First-principles data

nickel phosphorus triselenide (NiPSe₃) (R3̄)
functional: r2SCAN+rVV10
volume of the conventional unit cell (hexagonal axes): 642.3 Å³
number of formula units Z: 6

epsilon1-Cu3Ge (Pmmn)
functional: DFT (r2SCAN)
volume of the conventional unit cell (8 atoms): 98.64 Å³

PtBa₂H₆ (I4/mmm)
functional: hybrid DFT (HSE06)
volume of the conventional unit cell: 267.8 Å³
number of atoms in the cell: 18

IrCd₃O₆ (R3̄)
functional: DFT (r2SCAN)
volume of the conventional unit cell (hexagonal axes): 801.0 Å³
number of formula units Z: 6
volume per atom: 13.35 Å³